Simulation summary

1. RbTl2SbF6 (space group P1): r2SCAN+rVV10 density 6.14 g/cm³, energy above competing phases 45 meV/atom, cohesive energy 3.75 eV/atom
2. Li4Tl2BeCl12 (space group P1, triclinic): r2SCAN+rVV10 density 3.51 g/cm³, energy above competing phases 37 meV/atom, cohesive energy 3.15 eV/atom
3. Zr2BSb (space group P6_3/mmc, hexagonal): r2SCAN+rVV10 density 6.86 g/cm³, energy above competing phases 176 meV/atom, cohesive energy 6.02 eV/atom, states at Fermi level 0.46 per eV per atom
4. SrAu4Cd2 (space group I4/mmm): r2SCAN density 12.39 g/cm³, energy above competing phases -47 meV/atom, cohesive energy 3.03 eV/atom, states at Fermi level 0.23 per eV per atom
5. CaMnN2 (space group R-3m): PBE density 4.70 g/cm³, energy above competing phases 102 meV/atom, cohesive energy 4.69 eV/atom
6. BaNiC2 (space group Amm2, orthorhombic): r2SCAN density 5.80 g/cm³, cohesive energy 5.58 eV/atom
7. K2Zn (space group Pnma, orthorhombic): r2SCAN+rVV10 density 1.54 g/cm³, energy above competing phases 154 meV/atom, cohesive energy 1.06 eV/atom, states at Fermi level 0.59 per eV per atom
8. Li2Gd3Mg13Ru2 (space group P4/mmm, tetragonal): r2SCAN density 3.75 g/cm³, energy above competing phases 30 meV/atom, cohesive energy 2.58 eV/atom, states at Fermi level 0.45 per eV per atom
9. ScCl (space group R-3m): r2SCAN+rVV10 density 2.92 g/cm³, energy above competing phases -5 meV/atom, cohesive energy 4.50 eV/atom, states at Fermi level 0.63 per eV per atom
10. BaLuCuS3 (space group Cmcm, orthorhombic): PBE density 5.77 g/cm³, energy above competing phases -67 meV/atom, cohesive energy 4.83 eV/atom
11. TiNi2B2 (space group I4/mmm, tetragonal): r2SCAN density 6.62 g/cm³, energy above competing phases 103 meV/atom, cohesive energy 5.89 eV/atom, states at Fermi level 0.58 per eV per atom
12. AlBP2 (space group P3m1, trigonal): PBEsol density 2.628 g/cm³, mean distance to the nearest neighbour 2.079 Å, lattice constant a 3.486 Å, lattice constant c 5.988 Å, mean distance from the P site to its first shell of neighbours 2.132 Å
13. La2Mn2Si2C (space group C2/m, monoclinic): PBE density 5.94 g/cm³, energy above competing phases -42 meV/atom, cohesive energy 5.26 eV/atom, states at Fermi level 0.76 per eV per atom
14. KNaLa2O4 (space group Pmma): r2SCAN+rVV10 density 4.79 g/cm³, cohesive energy 5.59 eV/atom
15. CH2N2 (space group Fdd2, orthorhombic): r2SCAN density 2.53 g/cm³, energy above competing phases 221 meV/atom, cohesive energy 4.35 eV/atom
16. Li2MgZrO4 (space group I-4m2, tetragonal): r2SCAN density 4.05 g/cm³, energy above competing phases 15 meV/atom, cohesive energy 5.69 eV/atom